Calculated properties

palladium chromium selenide (PdCr₂Se₄) (Fd-3m, no. 227) by r2SCAN meta-GGA -> colour CIELAB (L*) 65, colour CIELAB (a*) -4, colour CIELAB (b*) -1, colour CIELAB (C*) 4
V₂BaTeO₈ (P2₁/c, no. 14), H interstitial, growth conditions giving the lowest defect formation energy by r2SCAN with HSE06 band edges -> formation energy with Fermi level at valence band top (charge +1) -1.34 eV
Pb₀.₈₇₅V₀.₁₂₅O (P4/nmm, no. 129), random mixed crystal by r2SCAN+rVV10 -> mixing energy 16.3 meV/atom, interaction parameter 0.299 eV per shared site, density 8.79 g/cm³, volume above Vegard's law 2.3 %
WC-type zirconium monotelluride by r2SCAN+SOC (remark: The undoped crystal's own electrons and holes change the coefficient by 10 μV/K or more up to 10²⁰ per cm³ at 300 K, up to 10²⁰ at 600 K and up to 10²¹ at 900 K, and the second set's often at heavier doping and lower temperature too. Those values hang on the overlap, and on giving electrons and holes the same relaxation time. r2SCAN can close a real gap. HSE06 gives these bands no gap) -> undoped conductivity over relaxation time (300 K) 19 ×10¹⁸ per Ω m s, undoped conductivity over relaxation time (600 K) 24 ×10¹⁸ per Ω m s, undoped conductivity over relaxation time (900 K) 31 ×10¹⁸ per Ω m s
yttrium titanium vanadium oxide (Y₂TiVO₆) (P2₁/c, no. 14), (001) surface plane, terminated by half a plane of Y₂O₂, with 2 O, TiV, 2 O, Y₂O₂ and 2 O beneath by r2SCAN+U -> empty surface states below conduction bottom 0.52 eV, tensile surface stress averaged over directions 0.1 N/m
FeGeO₆H₆ (P1, no. 1) by HSE06 hybrid DFT -> energy of formation -1.29 eV/atom
KCsAs₂O₄ (C2, no. 5) by r2SCAN meta-GGA -> energy of formation -1.55 eV/atom
Hf-Fe-Rh compound Hf₄FeRh₃ (P4/mmm, no. 123) by r2SCAN meta-GGA -> states at Fermi level with spin-orbit coupling 0.61 per eV per atom, cohesive energy with spin-orbit coupling 6.28 eV/atom
Pt-Cu compound PtCu₇ (Fm-3m, no. 225) by r2SCAN meta-GGA -> mean on site force constant (Pt) 225 N/m, mean on site force constant (Cu) 115 N/m
Fe-Pd-Bi compound FePd₆Bi (Fm-3m, no. 225) by r2SCAN meta-GGA -> density 11.87 g/cm³, energy above competing phases 41 meV/atom, cohesive energy 4.10 eV/atom, states at Fermi level 0.18 per eV per atom
Ni3Si (Pm-3m) by r2SCAN meta-GGA -> shear modulus 117 GPa, Young's modulus 302 GPa; vs experiment: Young's modulus = 139.3 GPa
Ba-Zn-Ga compound BaZn₂Ga (Amm2, no. 38) by r2SCAN meta-GGA -> states at the Fermi level 0.45 per eV per atom
lanthanum nickel antimonide (LaNiSb₂) (P4/nmm, no. 129) by r2SCAN+rVV10 -> energy of formation -0.86 eV/atom
scandium rhodium aluminum boride (Sc₂Rh₅AlB₂) (P4/mbm, no. 127) by r2SCAN meta-GGA -> colour CIELAB (L*) 75, colour CIELAB (a*) -1, colour CIELAB (b*) 5, colour CIELAB (C*) 5
cesium potassium rhodium chloride (Cs₂KRhCl₆) (Fm-3m, no. 225) by HSE06 hybrid DFT -> calculated widest gap near the Fermi level 3.420 eV, calculated gap between filled and empty levels 3.420 eV
chromium silver sulfide (Cr₂AgS₄) (Fd-3m, no. 227), AFM ↑↑↓↓ by DFT (PBEsol) -> largest spin moment on one atom 2.518 μB, energy relative to the parallel start 102.6 meV per Cr atom, density of states within about 0.4 eV of the Fermi level 0.579 states/eV per atom